DFT results

[r2SCAN+rVV10] monoclinic C10H12N4O (P2/c, monoclinic): conduction-band effective mass = 2.30 mₑ
[r2SCAN+rVV10] triclinic C17H14Cu2I2NP (P-1, triclinic): conduction-band effective mass = 5.70 mₑ
[r2SCAN+rVV10] orthorhombic RbHgICl2 (Pmmn, orthorhombic): conduction-band effective mass = 0.60 mₑ
[r2SCAN] monoclinic Nb2Si2O8(SO4) (Cc, monoclinic): conduction-band effective mass = 6.40 mₑ